DFT results

Rb<sub>2</sub>VO<sub>2</sub>F<sub>3</sub> [Pnma] | r2SCAN | 2p-projected electron count per F site in the occupied bands: 5.7 | centre of gravity of the occupied F 2p states with respect to the top of the valence band: -2.93 eV
Fe<sub>5</sub>Co<sub>4</sub>Ge [C2/m] | r2SCAN | 3d-projected electron count per Fe site in the occupied bands: 6.7 | Fe 3d-band center vs. E<sub>F</sub> (occupied states): -3.11 eV | 3d-projected electron count per Co site in the occupied bands: 7.8 | Co 3d-band center vs. E<sub>F</sub> (occupied states): -2.67 eV | 4s-projected electron count per Ge site in the occupied bands: 1.5 | Ge 4s-band center vs. E<sub>F</sub> (occupied states): -10.08 eV
Zr6InAl [P4/mmm] | r2SCAN | 3p-projected electron count per Al site in the occupied bands: 2.4 | Al 3p-band center vs. E<sub>F</sub> (occupied states): -2.24 eV
CrGe<sub>2</sub>F<sub>6</sub> [C2/c] | r2SCAN+U+rVV10 | 2p-projected electron count per F site in the occupied bands: 5.6 | centre of gravity of the occupied F 2p states with respect to the top of the valence band: -5.32 eV